Cd2Hg2SSe3 [Pm] by MACE-MPA-0 (machine-learned potential) → unit cell volume 237.1 Å³, number of formula units Z 1